Crystal & Space group & Functional & Result \\
\hline
InAlVF6 & P312 & r²SCAN+U & mean atoms-in-molecules (AIM) charge on In 0.98 e; mean atoms-in-molecules (AIM) charge on Al 2.63 e; mean atoms-in-molecules (AIM) charge on V 1.62 e; mean atoms-in-molecules (AIM) charge on F -0.87 e \\
tetragonal Ga$_{2}$Hf$_{5}$Sb & I4/mcm & r²SCAN & mean atoms-in-molecules (AIM) charge on Hf 0.98 e; mean atoms-in-molecules (AIM) charge on Ga -1.54 e; mean atoms-in-molecules (AIM) charge on Sb -1.83 e \\
tetragonal Ir$_{4}$RuSc$_{5}$ & P4/mmm & r²SCAN & mean atoms-in-molecules (AIM) charge on Sc 1.60 e; mean atoms-in-molecules (AIM) charge on Ru -1.44 e; mean atoms-in-molecules (AIM) charge on Ir -1.64 e \\
tetragonal CmFeAsO & P4/nmm & r²SCAN & average Bader charge of Cm 1.96 e; mean atoms-in-molecules (AIM) charge on Fe 0.50 e; mean atoms-in-molecules (AIM) charge on As -1.14 e; mean atoms-in-molecules (AIM) charge on O -1.32 e \\
orthorhombic Cu$_{2}$Sr$_{2}$O$_{5}$ & Pbam & r²SCAN & mean atoms-in-molecules (AIM) charge on Sr 1.61 e; mean atoms-in-molecules (AIM) charge on Cu 1.26 e; mean atoms-in-molecules (AIM) charge on O -1.15 e \\
monoclinic Sn$_{2}$BeF$_{6}$ & C2/c & r²SCAN+rVV10 & mean atoms-in-molecules (AIM) charge on Be 1.79 e; mean atoms-in-molecules (AIM) charge on Sn 1.63 e; mean atoms-in-molecules (AIM) charge on F -0.84 e \\
monoclinic YKGe$_{2}$O$_{6}$ & C2/c & r²SCAN & mean atoms-in-molecules (AIM) charge on K 0.86 e; mean atoms-in-molecules (AIM) charge on Y 2.28 e; mean atoms-in-molecules (AIM) charge on Ge 2.48 e; mean atoms-in-molecules (AIM) charge on O -1.35 e \\
monoclinic Sn$_{3}$PtSr$_{3}$ & C2/m & r²SCAN & mean atoms-in-molecules (AIM) charge on Sr 1.35 e; mean atoms-in-molecules (AIM) charge on Pt -1.50 e; mean atoms-in-molecules (AIM) charge on Sn -0.85 e \\
monoclinic Sn$_{7}$Au$_{2}$Ca$_{6}$ & C2/m & r²SCAN & mean atoms-in-molecules (AIM) charge on Ca 1.39 e; mean atoms-in-molecules (AIM) charge on Au -1.23 e; mean atoms-in-molecules (AIM) charge on Sn -0.84 e \\
SrZrF6 & Cmme & r²SCAN & mean atoms-in-molecules (AIM) charge on Sr 1.76 e; mean atoms-in-molecules (AIM) charge on Zr 2.90 e; mean atoms-in-molecules (AIM) charge on F -0.78 e \\
monoclinic Mo$_{2}$Y$_{2}$Si$_{2}$C & C2/m & r²SCAN & mean atoms-in-molecules (AIM) charge on Y 1.71 e; mean atoms-in-molecules (AIM) charge on Mo 0.26 e; mean atoms-in-molecules (AIM) charge on Si -1.10 e; mean atoms-in-molecules (AIM) charge on C -1.75 e \\
tetragonal TcCs$_{2}$Br$_{5}$F & I4mm & r²SCAN+rVV10 & mean atoms-in-molecules (AIM) charge on Cs 0.86 e; mean atoms-in-molecules (AIM) charge on Tc 1.62 e; mean atoms-in-molecules (AIM) charge on Br -0.53 e; mean atoms-in-molecules (AIM) charge on F -0.67 e \\
tetragonal Heusler MnRh$_{2}$Sb & - & r²SCAN & mean atoms-in-molecules (AIM) charge on Rh -0.63 e; mean atoms-in-molecules (AIM) charge on Mn 0.87 e; mean atoms-in-molecules (AIM) charge on Sb 0.39 e \\
monoclinic SbPF$_{6}$ & Pm & r²SCAN+rVV10 & mean atoms-in-molecules (AIM) charge on Sb 2.25 e; mean atoms-in-molecules (AIM) charge on P 2.47 e; mean atoms-in-molecules (AIM) charge on F -0.79 e \\
trigonal MgSe$_{2}$O$_{6}$F$_{2}$ & P$\bar{3}$ & r²SCAN+rVV10 & mean atoms-in-molecules (AIM) charge on Mg 1.79 e; mean atoms-in-molecules (AIM) charge on Se 3.07 e; mean atoms-in-molecules (AIM) charge on O -1.12 e; mean atoms-in-molecules (AIM) charge on F -0.61 e \\
hexagonal ZnIr$_{2}$B & P6$_{3}$/mmc & r²SCAN & mean atoms-in-molecules (AIM) charge on Ir -0.41 e; mean atoms-in-molecules (AIM) charge on Zn 0.46 e; mean atoms-in-molecules (AIM) charge on B 0.37 e \\